| compound | symmetry | method | result |
|---|---|---|---|
| La4SbP2Se | P2/m | r2SCAN+rVV10 | distance to the convex hull 21 meV atom⁻¹; cohesive energy Ec 5.58 eV/atom; D(EF) 0.28 per eV per atom; unrenormalized Sommerfeld coefficient γ0 5.36 mJ/(mol K²); density ρ 5.76 g/cc; formation energy per atom including spin-orbit coupling -1.891 eV/atom |
| Mg5ZnIn8 | I-4 | r2SCAN | distance to the convex hull 91 meV atom⁻¹; cohesive energy Ec 2.11 eV/atom; D(EF) 0.41 per eV per atom; unrenormalized Sommerfeld coefficient γ0 13.6 mJ/(mol K²); density ρ 5.47 g/cc |
| monoclinic MnZrTe3 | P21/m | r2SCAN+rVV10 | isochoric heat capacity CV at T = 50 K 53.5 J/(mol K); isochoric heat capacity CV at T = 100 K 96.0 J/(mol K); isochoric heat capacity CV at T = 200 K 116.5 J/(mol K); isochoric heat capacity CV at T = 298 K 121.0 J/(mol K); isochoric heat capacity CV at T = 600 K 123.5 J/(mol K); isochoric heat capacity CV at T = 1000 K 124.5 J/(mol K) |
| L12 ZrIr3 | - | PBEsol | frequency of the lowest Γ-point optical mode (negative values denote imaginary frequencies) 142.5 1/cm; average linear CTE at 300 K 6.567 ppm/K; Grüneisen coefficient at a temperature of 300 K 2.217; heat capacity at constant pressure (300 K) 98.32 J/(mol K); S_298.15 137.88 J/(mol K) |